Calculations on orthorhombic TlOBr (space group Pmmn) (cell parameters taken from TlOCl) with r2SCAN+D3(BJ) yield an average distance from each atom to its closest neighbor of 2.377 Å and an average of the 2 shortest interatomic distances from the Br site of 2.698 Å. Calculations on monoclinic In3GaAlAs5 (space group Cm) (cell parameters taken from In3GaAlP5) with r2SCAN yield an average distance from each atom to its closest neighbor of 2.427 Å and an average of the 4 shortest interatomic distances from the As site of 2.482 Å. Calculations on a (110) slab of cubic MgRhCuSn (space group F-43m) (8.9 Å thick layer) with r2SCAN yield an average distance from each atom to its closest neighbor of 2.654 Å, a film thickness measured between the outermost atomic centers of 7.255 Å and a minimum nearest-neighbour distance of 2.600 Å. Calculations on a film, in (100) orientation, of VGeSb (roughly 7 angstroms thick, using the ordered phase's crystallographic axes, outermost vanadium atoms replaced by titanium) with PBEsol yield an average distance from each atom to its closest neighbor of 2.647 Å, a thickness t measured between outermost atomic centres of 5.583 Å and a nearest-neighbour distance from a substitution site to the rest of the slab of 2.568 Å. With r2SCAN, we obtain for orthorhombic Ba4NiAgO8 (space group Cmmm) (uniaxial strain ∥ [100]: +2%, transverse dimensions constant) an average distance from each atom to its closest neighbor of 2.169 Å, a distance from barium to the closest atom in its first coordination shell of 2.639 Å and a maximum first-shell bond length around barium of 2.943 Å. With r2SCAN, we obtain for rhombohedral PbZn4S4Te (space group R3m) (cell parameters taken from CdZn4S4Te) an average distance from each atom to its closest neighbor of 2.368 Å and an average of the 4 shortest interatomic distances from the Pb site of 2.751 Å. With r2SCAN, we obtain for orthorhombic WTaAl2 (space group Cmmm) (cell parameters taken from TiTaAl2) an average distance from each atom to its closest neighbor of 2.812 Å and an average of the 12 shortest interatomic distances from the W site of 2.845 Å. With r2SCAN+D3(BJ), we obtain for triclinic C12H10Cl2ZnN2O4 (space group P-1) (cell parameters taken from C12H10Cl2HgN2O4) an average distance from each atom to its closest neighbor of 1.253 Å and an average of the 6 shortest interatomic distances from the Zn site of 2.408 Å. With r2SCAN, we obtain for monoclinic Zr2Ti2C3 (space group C2/m) (+4.5% shear deformation between [001] and [010]) an average distance from each atom to its closest neighbor of 2.165 Å, a distance from zirconium to the closest atom in its first coordination shell of 2.291 Å and a maximum first-shell bond length around zirconium of 2.426 Å. With r2SCAN, we obtain for the (11-20) surface of CaYPt4Sn2 (space group P-6m2) (9.0 Å film) an average distance from each atom to its closest neighbor of 2.750 Å, a film thickness measured between the outermost atomic centers of 7.029 Å and a minimum nearest-neighbour distance of 2.664 Å. Calculations on a two-dimensional (2D) nanosheet of monoclinic LiAlP2S6 (space group C2/c) (1 ML) with HSE06+D3 yield an average distance from each atom to its closest neighbor of 2.115 Å, a thickness t measured between outermost atomic centres of 2.963 Å, a lattice parameter a of 6.745 Å and a unit-cell edge length b of 10.30 Å. Calculations on orthorhombic Pb3ZnSe2Te2 (space group Pmm2) with r2SCAN yield an average distance from each atom to its closest neighbor of 2.780 Å, a lattice parameter a of 4.370 Å, a unit-cell edge length b of 11.99 Å, a unit-cell edge length c of 4.759 Å and an average of the 4 shortest interatomic distances from the Pb site of 3.095 Å. Calculations on triclinic WNb2 (space group P-1) (cell parameters taken from WMo2) with r2SCAN yield an average distance from each atom to its closest neighbor of 2.696 Å and an average of the 8 shortest interatomic distances from the Nb site of 2.737 Å. With r2SCAN, we obtain for RuNiCu (space group Imm2) (+2.4% uniaxial strain along [010], other dimensions held) an average distance from each atom to its closest neighbor of 2.529 Å, a distance from copper to the closest atom in its first coordination shell of 2.529 Å and a maximum first-shell bond length around copper of 2.617 Å. Calculations on LiNb13O33 (space group C2/m) (+1.5% shear strain between [100] and [010]) with HSE06 (remark: doubtful: the cells may differ in a second way, such as a distortion that only some of them made, so their differences needn't come from the stated change) yield an average distance from each atom to its closest neighbor of 1.860 Å. Calculations on hexagonal Ti2NbSi3 (space group P-6m2) (cell parameters taken from Ti2NbAl3) with PBEsol yield an average distance from each atom to its closest neighbor of 2.840 Å and an average of the 12 shortest interatomic distances from the Si site of 2.857 Å. Calculations on cubic AgYScAl (space group F-43m) (cell parameters taken from MgYScAl) with r2SCAN yield an average distance from each atom to its closest neighbor of 3.096 Å and an average of the 8 shortest interatomic distances from the Ag site of 3.096 Å. Calculations on monoclinic ordered Mg0.75Hg0.25Te (space group Pm) (cell parameters taken from Cd3HgTe4) with r2SCAN yield an average distance from each atom to its closest neighbor of 2.833 Å and an average of the 4 shortest interatomic distances from the Mg site of 2.831 Å. With r2SCAN, we obtain for BaCd3O4 (space group Cmmm) (on the lattice of BaSr3O4) an average distance from each atom to its closest neighbor of 2.577 Å and an average of the 6 shortest interatomic distances from the Cd site of 2.598 Å. With PBEsol, we obtain for a (11-20) slab of LiNbO3-type LiUO3 (8.1 Å thick layer) an average distance from each atom to its closest neighbor of 1.966 Å, a film thickness measured between the outermost atomic centers of 7.092 Å and a minimum nearest-neighbour distance of 1.901 Å. With HSE06+D3, we obtain for trigonal W2SSe2Te (space group P3m1) (biaxially strained by +1.6% in the (0001) plane, cell otherwise fixed) an average distance from each atom to its closest neighbor of 2.521 Å, a distance from tungsten to the closest atom in its first coordination shell of 2.431 Å and a maximum first-shell bond length around tungsten of 2.687 Å. Calculations on triclinic In5SnSb2AsTe (space group P1) (biaxially strained by +3% in the (001) plane, cell otherwise fixed) with r2SCAN yield an average distance from each atom to its closest neighbor of 2.803 Å, a distance from antimony to the closest atom in its first coordination shell of 2.882 Å and a maximum first-shell bond length around antimony of 2.932 Å. With HSE06, we obtain for tetragonal cesium tin tribromide (space group I4/mcm) (cell parameters taken from CsPbBr3) an average distance from each atom to its closest neighbor of 3.158 Å and an average of the 6 shortest interatomic distances from the Sn site of 2.985 Å. Calculations on cubic Mn6InGaC2 (space group Fm-3m) (uniaxial strain ∥ [001]: +2%, transverse dimensions constant) with r2SCAN yield an average distance from each atom to its closest neighbor of 2.187 Å, a distance from carbon to the closest atom in its first coordination shell of 2.012 Å and a maximum first-shell bond length around carbon of 2.053 Å. Calculations on rhombohedral ordered MgS0.5Te0.5 (space group R3m) (+1.5% shear deformation between [1-100] and [0001]) with r2SCAN yield an average distance from each atom to its closest neighbor of 2.561 Å, a distance from tellurium to the closest atom in its first coordination shell of 2.715 Å and a maximum first-shell bond length around tellurium of 2.788 Å. Calculations on rhombohedral Sc2GeSb (space group R-3m) (cell parameters taken from Sc2SnSb) with r2SCAN yield an average distance from each atom to its closest neighbor of 2.903 Å and an average of the 6 shortest interatomic distances from the Ge site of 2.854 Å. With PBEsol, we obtain for a (110) slab of monoclinic Ge3Se4 (space group C2/m) (3.6 Å thick layer) an average distance from each atom to its closest neighbor of 2.515 Å, a film thickness measured between the outermost atomic centers of 2.346 Å and a minimum nearest-neighbour distance of 2.487 Å. With PBEsol, we obtain for Fe3Pt (space group Pm-3n) (spins up-up-down) an average distance from each atom to its closest neighbor of 2.397 Å. Calculations on rhombohedral Cs2SnHgCl6 (space group R-3) (cell parameters taken from Cs2SnHgBr6) with PBEsol yield an average distance from each atom to its closest neighbor of 3.004 Å and an average of the 2 shortest interatomic distances from the Cl site of 2.816 Å. With r2SCAN, we obtain for a (100) slab of tetragonal TiFe2Al5 (space group I4/mmm) (9.8 Å thick layer) an average distance from each atom to its closest neighbor of 2.578 Å, a film thickness measured between the outermost atomic centers of 7.883 Å and a minimum nearest-neighbour distance of 2.433 Å. Calculations on A15 trimolybdenum silicide (space group Pm-3n) (cell parameters taken from Ti3Si) with r2SCAN yield an average distance from each atom to its closest neighbor of 2.566 Å and an average of the 14 shortest interatomic distances from the Mo site of 2.897 Å. With PBEsol, we obtain for cubic Cd3SnO (space group Pm-3m) (cell parameters taken from Ca3SnO) an average distance from each atom to its closest neighbor of 2.587 Å and an average of the 2 shortest interatomic distances from the Cd site of 2.389 Å.